- Nb3Al2 in P4/mbm, (310) surface: learned potential, on a structure that it relaxed and DFT didn't CO adsorption energy from a machine learning potential (structure relaxed with that potential, not DFT) -2.91 eV